Simulation summary

Task: estimate the r2SCAN with HSE06 band edges result for the V_Ge defect in Zn2GeSiN4 (space group P21) (at the chemical potentials of the host's decomposition phases).
Answer: formation energy for EF in the middle of the band gap 7.17 eV